Simulation summary

formula; theory; remark; result; experiment
Fm-3m Cu(111) on P63/mmc Li3P(0001); r2SCAN+rVV10 with HSE06 band edges; this method failed a lab check: a barrier's change between two metals on one substrate; "Schottky barrier height for electrons 0.105 eV; Schottky barrier height for holes 1.18 eV"; -
hexagonal PtSn(10-11) contact on tetragonal BaHCl(101); r2SCAN+rVV10 with HSE06 band edges; this method failed a lab check: a barrier's change between two metals on one substrate; "Schottky barrier height for electrons 1.88 eV; Schottky barrier height for holes 2.55 eV"; -
tetragonal IrO2(101) contact on tetragonal GeO2(101), lattice match 2; r2SCAN+rVV10 with HSE06 band edges; this method failed a lab check: a barrier's change between two metals on one substrate; "Schottky barrier height for electrons 1.34 eV; Schottky barrier height for holes 2.41 eV"; -
cubic Pb(100) contact on HfO2(100) (Pca2_1); r2SCAN+rVV10 with HSE06 band edges; this method failed a lab check: a barrier's change between two metals on one substrate; "Schottky barrier height for electrons 1.73 eV; Schottky barrier height for holes 4.31 eV"; -
tetragonal FePt(100) contact on tetragonal SnO2(100); r2SCAN+rVV10 with HSE06 band edges; this method failed a lab check: a barrier's change between two metals on one substrate; "Schottky barrier height for electrons -0.509 eV; Schottky barrier height for holes 3.36 eV"; -
Er deposited on InAlAs2(001); r2SCAN with HSE06 band edges; "this method failed a lab check: a barrier's change between two contacts on one III–V crystal; this method failed a lab check: a barrier's change between two nitrides or other such compounds on Si or Ge; 4f levels left out"; "Schottky barrier height for electrons 0.70 eV; Schottky barrier height for holes 0.66 eV"; -
Au(001)/SrF2(110) (fluorite type); r2SCAN+rVV10 with HSE06 band edges; -; Schottky barrier height for electrons 4.76 eV; -
cubic ZrC(100) contact on trigonal La2O3(0001); r2SCAN+rVV10 with HSE06 band edges; this method failed a lab check: a barrier's change between two metals on one substrate; "Schottky barrier height for electrons 1.96 eV; Schottky barrier height for holes 3.32 eV"; -
rhombohedral PdCoO2(0001) contact on rhombohedral ScCl3(0001), lattice match 2; r2SCAN+rVV10 with HSE06 band edges; this method failed a lab check: a barrier's change between two metals on one substrate; "Schottky barrier height for electrons 1.07 eV; Schottky barrier height for holes 4.08 eV"; -
Cr3Ga deposited on O-terminated diamond(111); r2SCAN with HSE06 band edges; this method failed its lab check; "Schottky barrier height for electrons 2.61 eV; Schottky barrier height for holes 2.69 eV"; -
Tm deposited on GaAs(110); r2SCAN with HSE06 band edges; "this method failed a lab check: a barrier's change between two contacts on one III–V crystal; this method failed a lab check: a barrier's change between two nitrides or other such compounds on Si or Ge; 4f levels left out"; "Schottky barrier height for electrons 0.383 eV; Schottky barrier height for holes 0.843 eV"; Tm on GaAs: Schottky barrier for electrons 0.72 eV (film, 1e+16 carriers per cm³, MOCVD-grown GaAs, metal deposited in UHV, I-V)
hexagonal Ti(10-10) contact on SiC(110) (F-43m); r2SCAN+rVV10 with HSE06 band edges; this method failed a lab check: a barrier's change between two metals on one substrate; "Schottky barrier height for electrons 0.404 eV; Schottky barrier height for holes 1.82 eV"; Ti on SiC (4H): Schottky barrier for electrons 1.09 eV (film, Si face, n-type epilayer, internal photoemission), Schottky barrier for holes 1.94 eV (1.2e+16 carriers per cm³, 300 K, p-type, I-V)